First-principles data

According to PBEsol+SOC, CeSH (P6<sub>3</sub>/mmc) has a magnetic moment of 0.3 μB/atom.
At the r2SCAN+U+rVV10 level, NH4CuPO4·H2O (P21/c) shows a magnetic moment of 0.0 μB/atom.
At the r2SCANh level, BaCo<sub>2</sub>O<sub>3</sub> (Fdd2) shows a magnetic moment of 0.0 μB/atom.
At the LDA level, Fe<sub>3</sub>Al<sub>2</sub> (Fdd2) shows a magnetic moment of 1.3 μB/atom.
At the r²SCAN level, Sr<sub>6</sub>In<sub>2</sub>P (P2<sub>1</sub>/c) shows a magnetic moment of 0.1 μB/atom.
At the PBEsol level, CoNi<sub>4</sub>Cu<sub>3</sub> (Cmmm) (at the lattice parameters of CoNi<sub>4</sub>Ag<sub>3</sub>) shows a magnetic moment of 0.5 μB/atom.
At the LDA level, MnPtCoSn (F-43m) shows a magnetic moment of 1.3 μB/atom.
At the HSE06 level, Co<sub>2</sub>Cu<sub>3</sub>Pt<sub>3</sub> (Pm) (at the lattice parameters of Co<sub>2</sub>Cu<sub>3</sub>Ni<sub>3</sub>) shows a magnetic moment of 0.6 μB/atom.
At the r2SCAN+rVV10 level, Ba3SrNi (Cc) shows a magnetic moment of 0.0 μB/atom.
At the r²SCAN level, Cu<sub>2</sub>NiSnS<sub>4</sub> (C2) shows a magnetic moment of 0.0 μB/atom.
According to HSE06, a (100) film of YMnFeGe2 (about 8 Å thick) has a magnetic moment of 1.2 μB/atom.
According to PBEsol, ScFeMo<sub>4</sub> (C2/m) has a magnetic moment of 0.3 μB/atom.
At the r2SCAN+U level, TiTaO<sub>4</sub> (P-1) shows a magnetic moment of 0.0 μB/atom.
According to r²SCAN, ordered W<sub>0.5</sub>Mo<sub>0.5</sub>O<sub>3</sub> (Amm2) has a magnetic moment of 0.0 μB/atom.
According to r²SCAN, K<sub>2</sub>Al<sub>2</sub>O(OH)<sub>6</sub> (Aea2) has a magnetic moment of 0.0 μB/atom.
According to r²SCAN, NbCoRu2 (Amm2) has a magnetic moment of 0.0 μB/atom.